First-principles data

With PET-OMat, harmonic, on a structure that the potential relaxed and DFT didn't, we obtain for SrFeAsO (Imm2, no. 44) an upper-to-lower edge frequency ratio of the lowest phonon band gap (machine-learning potential, 1 if no gap) of 1.04, a zero-point vibrational energy (ZPVE) from a machine-learning interatomic potential of 39.2 meV atom⁻¹ and a vibrational entropy at 298 K from a machine-learning potential of 120.4 J/(mol K).
With a learned potential, harmonic, on a structure that the potential relaxed and DFT didn't, we obtain for LiYRuH$_6$ (F$\bar{4}$3m, no. 216) (element: Li) an upper-to-lower edge frequency ratio of the lowest phonon band gap (machine-learning potential, 1 if no gap) of 1.06, a zero-point vibrational energy (ZPVE) from a machine-learning interatomic potential of 150.9 meV atom⁻¹, a vibrational entropy at 298 K from a machine-learning potential of 106.2 J/(mol K), an average vibrational frequency of Li from a machine-learning potential of 256 cm⁻¹ and a √⟨u²⟩ per Cartesian direction for Li at T = 298 K (machine-learned force field) of 0.144 Å.
Calculations on NbNOF$_6$ (P$\bar{1}$, no. 2) with a learned potential, harmonic, on a structure that the potential relaxed and DFT didn't yield an upper-to-lower edge frequency ratio of the lowest phonon band gap (machine-learning potential, 1 if no gap) of 1.08, a zero-point vibrational energy (ZPVE) from a machine-learning interatomic potential of 64.4 meV atom⁻¹ and a vibrational entropy at 298 K from a machine-learning potential of 250.2 J/(mol K).
With PET-MAD, harmonic, on a structure that the potential relaxed and DFT didn't, we obtain for Y$_2$Te$_2$S (Cmcm, no. 63) an upper-to-lower edge frequency ratio of the lowest phonon band gap (machine-learning potential, 1 if no gap) of 1, a zero-point vibrational energy (ZPVE) from a machine-learning interatomic potential of 25.1 meV atom⁻¹ and a vibrational entropy at 298 K from a machine-learning potential of 195.0 J/(mol K).